Calculated properties

Compound; Symmetry; Functional; Screening wave vector [Å⁻¹]
WMoSe4; P-6m2; a fit to the RPA's screening (on r²SCAN's bands); 1.29